Simulation summary

At the r2SCAN level, BaCa2Pt (space group Cmcm) shows an enthalpy of formation of -0.58 eV per atom.
According to r2SCAN, Ca5Mg (space group C2/m) has a Debye temperature from elastic wave velocities of 228.2 K.
According to PBEsol, VCr3 (space group Immm) has an enthalpy of formation of -0.07 eV per atom.
At the r2SCAN+rVV10 with HSE06 band edges level, I4/mcm Ta5Si3(110) on F-43m YNiSb(110) (remark: this method failed a lab check: a barrier's change between two metals on one substrate) shows an n-type Schottky barrier height of 0.24 eV and a p-type Schottky barrier height of 0.16 eV.